trigonal BaSn2 in P-3m1, hole carriers by HSE06 + SOC -> 600 K Seebeck coefficient when doped to 1e+18 carriers per cubic centimeter 31 μV K⁻¹, 600 K Seebeck coefficient when doped to 1e+19 carriers per cubic centimeter 43 μV K⁻¹, 600 K Seebeck coefficient when doped to 1e+20 carriers per cubic centimeter 70 μV K⁻¹
monoclinic AgCd2GaSe4 in Pm, hole carriers by r²SCAN + SOC (remark: The undoped crystal's own electrons and holes change the coefficient by 10 μV/K or more up to 10²⁰ per cm³ at 300 K, up to 10²⁰ at 600 K and up to 10²⁰ at 900 K, and the second set's often at heavier doping and lower temperature too. Those values, of which some even have their sign reversed, hang on the gap, and on giving electrons and holes the same relaxation time. r2SCAN usually makes a gap too narrow. HSE06 gives these bands a gap of 0.02 eV) -> 600 K Seebeck coefficient when doped to 1e+18 carriers per cubic centimeter -2 μV K⁻¹, 600 K Seebeck coefficient when doped to 1e+19 carriers per cubic centimeter 6 μV K⁻¹, 600 K Seebeck coefficient when doped to 1e+20 carriers per cubic centimeter 69 μV K⁻¹, 600 K Seebeck coefficient when doped to 1e+21 carriers per cubic centimeter 52 μV K⁻¹
tetragonal TaO2 in I4_1/a, electron carriers by r²SCAN + SOC (remark: The undoped crystal's own electrons and holes change the coefficient by 10 μV/K or more up to 10¹⁹ per cm³ at 600 K and up to 10²⁰ at 900 K, and the second set's often at heavier doping and lower temperature too. Those values hang on the gap, and on giving electrons and holes the same relaxation time. r2SCAN usually makes a gap too narrow. HSE06 gives these bands a gap of 1.32 eV) -> 600 K Seebeck coefficient when doped to 1e+18 carriers per cubic centimeter -438 μV K⁻¹, 600 K Seebeck coefficient when doped to 1e+19 carriers per cubic centimeter -569 μV K⁻¹, 600 K Seebeck coefficient when doped to 1e+20 carriers per cubic centimeter -388 μV K⁻¹, 600 K Seebeck coefficient when doped to 1e+21 carriers per cubic centimeter -193 μV K⁻¹
tetragonal La2Ni5C3 in P4/mbm, electron carriers by r²SCAN + SOC (remark: The undoped crystal's own electrons and holes change the coefficient by 10 μV/K or more up to 10²¹ per cm³ at 300 K, up to 10²¹ at 600 K and up to 10²¹ at 900 K, and the second set's often at heavier doping and lower temperature too. Those values, of which some even have their sign reversed, hang on the overlap, and on giving electrons and holes the same relaxation time. r2SCAN can close a real gap) -> 600 K Seebeck coefficient when doped to 1e+18 carriers per cubic centimeter 39 μV K⁻¹, 600 K Seebeck coefficient when doped to 1e+19 carriers per cubic centimeter 38 μV K⁻¹, 600 K Seebeck coefficient when doped to 1e+20 carriers per cubic centimeter 32 μV K⁻¹, 600 K Seebeck coefficient when doped to 1e+21 carriers per cubic centimeter -36 μV K⁻¹